Computed values

N₂Nb₃ (space group P3̄1m) by r²SCAN => density 8.22 g/cm³, energy above competing phases 76 meV/atom, cohesive energy 6.87 eV/atom, states at Fermi level 0.53 per eV per atom
BiMg₂O₆V (space group Cmcm) by r²SCAN => density 5.07 g/cm³, energy above competing phases 6 meV/atom, cohesive energy 5.22 eV/atom; vs observed: density = 5.093 g/cm³ (single crystal, calculated from X-ray cell, single-crystal X-ray diffraction)
Si₀.₅₂Mg₀.₄₃Y₀.₀₅O₁.₅₄₅ glass by a learned potential => density 2.754 g/cm³, number density 77.778 atoms/nm³, mean coordination of the cations 4.471
ordered Hf₀.₅Ti₀.₅Au (space group P4mm) by r²SCAN => density 14.23 g/cm³, energy above competing phases 14 meV/atom, cohesive energy 4.99 eV/atom, states at Fermi level 0.51 per eV per atom
Ge₂₀Se₂₂Te₅₈ glass by r2SCAN+rVV10 (remark: a learned potential made the glass) => density 5.17 g/cm³
Ca2ZnO3 (space group C2/c) by r²SCAN => density 4.02 g/cm³, energy above competing phases 98 meV/atom, cohesive energy 4.95 eV/atom
ordered Cs₀.₅K₀.₅Cu₂F₆ (space group I4̄m2) by r²SCAN => density 4.16 g/cm³, energy above competing phases 5 meV/atom, cohesive energy 3.65 eV/atom
Th5SiS4 (space group Immm) by r²SCAN => density 8.99 g/cm³, energy above competing phases 7 meV/atom, cohesive energy 6.42 eV/atom, states at Fermi level 0.58 per eV per atom
HfLu₃Te₄ (space group R3̄m), treated as non-magnetic by r2SCAN+rVV10 => density 9.63 g/cm³, cohesive energy 4.82 eV/atom, states at Fermi level 0.597 per eV per atom
Zr₀.₆₂Ti₀.₂₇Y₀.₁₁O₁.₉₄₅ glass by r2SCAN+rVV10 (remark: a learned potential made the glass) => density 5.142 g/cm³, Young's modulus 138.118 GPa, mean coordination of the cations 6.414, mean bond length 2.117 Å, formation energy -3.603 eV/atom
Si₀.₃₅Al₀.₃₄Na₀.₃₁O₁.₃₆₅ glass by r2SCAN+rVV10 (remark: a learned potential made the glass) => density 2.509 g/cm³, Young's modulus 71.125 GPa, mean coordination of the cations 4.461, mean bond length 1.971 Å, formation energy -2.923 eV/atom
FeNiSb₂TiZr (space group I2₁2₁2₁) by r2SCAN+rVV10 => density 7.74 g/cm³, energy above competing phases 16 meV/atom, cohesive energy 5.01 eV/atom
Ga₁₃Ge₂₅S₃₀Sb₃₂ glass by r2SCAN+rVV10 (remark: a learned potential made the glass) => density 4.82 g/cm³
BaCa₂Y (space group P4/mmm) by r²SCAN => density 2.85 g/cm³
GaMo₃N₅ (space group P6̄m2) by r²SCAN => density 7.18 g/cm³, energy above competing phases 134 meV/atom, cohesive energy 5.30 eV/atom, states at Fermi level 0.15 per eV per atom
BeCl₄K₄Mg₃Te₄ (space group P1) by r²SCAN => density 3.00 g/cm³, energy above competing phases 40 meV/atom, cohesive energy 3.19 eV/atom